Computed values

| formula | space group | functional | result |
|---|---|---|---|
| Au2HfAl | Fm-3m | AM05 | volume of the conventional unit cell (16 atoms) 278.4 Å³ |
| lithium calcium nickel nitride (LiCa6Ni5N6) | P2/m, #10 | GGA-PBEsol | volume of the conventional unit cell 261.2 Å³; number of formula units Z 1; volume per atom 14.51 Å³ |